| Formula | Space group | Functional | V_zz at the Sc nucleus [×10²¹ V/m²] | Sc quadrupolar asymmetry parameter η_Q | Magnitude of e²qQ/h at the Sc site [MHz] | Highest Sc NQR frequency [MHz] |
|---|---|---|---|---|---|---|
| In3ScNa4Si8O24 | #5 | r2SCAN | 1.27 | 0.06 | 6.73 | 1.44 |